Calculated properties

compound	symmetry	case	functional	remark	result
Ba3Mg2Zn	P4/mmm	-	HSE06 hybrid DFT	-	lowest optical phonon at the zone centre (negative if imaginary) 47.83 cm⁻¹
ordered ZnS0.2Se0.8	R3m	-	DFT (PBEsol)	-	lowest optical phonon at the zone centre (negative if imaginary) 37.89 cm⁻¹
HfIr3	Pm-3m	shear strain of +1.5% between the [001] and [110] directions	r2SCAN meta-GGA	-	lowest optical phonon at the zone centre (negative if imaginary) 128.2 cm⁻¹
TiVW6	P4/mmm	-	PET-MAD-S 1.6 (machine-learned potential)	-	lowest optical phonon at the zone centre (negative if imaginary) 120.1 cm⁻¹
V2Al	I4/mmm	-	rev-vdW-DF2	-	lowest optical phonon at the zone centre (negative if imaginary) 267.0 cm⁻¹
L12 Mn3Ge	Pm-3m	-1.2% uniaxial strain along [001]	DFT (PBEsol)	-	lowest optical phonon at the zone centre (negative if imaginary) 185.2 cm⁻¹
Sr2CaIn3Bi6	C2/m	+3% shear strain between [001] and [010]	r2SCAN meta-GGA	-	lowest optical phonon at the zone centre (negative if imaginary) 14.97 cm⁻¹
ordered In0.8Al0.2P0.2As0.8	Imm2	+3% axial strain along [100] at fixed cross-section	HSE06 hybrid DFT	-	lowest optical phonon at the zone centre (negative if imaginary) 48.98 cm⁻¹
Cs2KPdCl5F	Cm	-	DFT (PBEsol)	-	lowest optical phonon at the zone centre (negative if imaginary) 37.57 cm⁻¹
CaMnTeSO8	P3m1	-	PET-OMat-S (machine-learned potential)	-	lowest optical phonon at the zone centre (negative if imaginary) -155.7 cm⁻¹
RbCu4P3	R-3m	-	r2SCAN meta-GGA	-	lowest optical phonon at the zone centre (negative if imaginary) 61.97 cm⁻¹
RbLi2YCl6	R-3	shear strain of +3.6% between the [0001] and [1-100] directions	r2SCAN meta-GGA	-	lowest optical phonon at the zone centre (negative if imaginary) 42.47 cm⁻¹
Heusler Fe2GaV	-	(001) plane strained biaxially by -2.25%	DFT (PBEsol)	-	lowest optical phonon at the zone centre (negative if imaginary) 208.4 cm⁻¹
NbRuIrCo	Pmmm	under 4.5 GPa	HISS	-	lowest optical phonon at the zone centre (negative if imaginary) 165.8 cm⁻¹
TiV4AlC2	P-6m2	-	DFT (PBEsol)	-	lowest optical phonon at the zone centre (negative if imaginary) -108.1 cm⁻¹
ZrSSe	P21/m	(100) plane strained biaxially by -1.5%	HSE06+D3	-	lowest optical phonon at the zone centre (negative if imaginary) 68.39 cm⁻¹
Ag2CdZrS4	I-42m	(100) in-plane biaxial strain of -1.5%, no out-of-plane cell relaxation	HSE06 hybrid DFT	-	lowest optical phonon at the zone centre (negative if imaginary) 37.33 cm⁻¹
Rb2PdF5	P4/mmm	-	HSE12s	-	lowest optical phonon at the zone centre (negative if imaginary) 46.87 cm⁻¹
BaPdZn2	R-3m	(0001) in-plane biaxial strain of +3.6%, no out-of-plane cell relaxation	DFT (PBEsol)	-	lowest optical phonon at the zone centre (negative if imaginary) 45.02 cm⁻¹
ordered In0.25Ga0.5Al0.25As	Amm2	uniaxially strained by -2% along [100]	r2SCAN meta-GGA	-	lowest optical phonon at the zone centre (negative if imaginary) 48.77 cm⁻¹
La5C	R-3m	-	DFT (PBEsol)	-	lowest optical phonon at the zone centre (negative if imaginary) 13.37 cm⁻¹
Hf2CrRh	P4/mmm	-	r2SCAN meta-GGA	-	lowest optical phonon at the zone centre (negative if imaginary) 93.63 cm⁻¹
Ca2AgAl7	P4mm	-	DFT (PBEsol)	-	lowest optical phonon at the zone centre (negative if imaginary) 83.99 cm⁻¹; resistivity from phonons at 300 K (in the basal plane) 9.263 μΩ cm; resistivity from phonons at 300 K (along c) 132.7 μΩ cm; electron-phonon coupling constant λ 0.194; electrons' mean free path at 300 K 18.63 nm
CO2	Pnma	-	r2SCAN+D3(BJ)	doubtful	lowest optical phonon at the zone centre (negative if imaginary) 44.61 cm⁻¹
AgAl3As2Te2	P-4m2	-	r2SCAN meta-GGA	-	lowest optical phonon at the zone centre (negative if imaginary) 33.29 cm⁻¹; mean lattice thermal conductivity at 300 K 3.195 W/(m K); lattice thermal conductivity along the c axis at 300 K 1.220 W/(m K); mean lattice thermal conductivity at 300 K with a single isotope of each element 3.219 W/(m K)
ordered Ga0.4Al0.6P	R3m	-	DFT (PBEsol)	-	lowest optical phonon at the zone centre (negative if imaginary) 63.79 cm⁻¹; mean lattice thermal conductivity at 300 K 42.46 W/(m K); lattice thermal conductivity across the c axis at 300 K 50.56 W/(m K); mean lattice thermal conductivity at 300 K with a single isotope of each element 43.57 W/(m K)
Ti5Rh3	Im-3m	-	PET-OMAD-S (machine-learned potential)	-	lowest optical phonon at the zone centre (negative if imaginary) 125.5 cm⁻¹
SrAl6Zn4	P-6m2	-	DFT (PBEsol)	-	lowest optical phonon at the zone centre (negative if imaginary) 74.84 cm⁻¹
CSi5	C2/m	-	r2SCAN meta-GGA	-	lowest optical phonon at the zone centre (negative if imaginary) 127.4 cm⁻¹
In3NbTe2	I4/mmm	on the lattice of In3SbTe2	r2SCAN meta-GGA	-	lowest optical phonon at the zone centre (negative if imaginary) -78.44 cm⁻¹
α-VIr	Cmmm	-	MACE-MPA-0 (machine-learned potential)	-	lowest optical phonon at the zone centre (negative if imaginary) 90.21 cm⁻¹
Hf2GaBi3	P-4m2	(001) in-plane biaxial strain of -4.5%, no out-of-plane cell relaxation	PET-MAD-S 1.6 (machine-learned potential)	-	lowest optical phonon at the zone centre (negative if imaginary) 63.38 cm⁻¹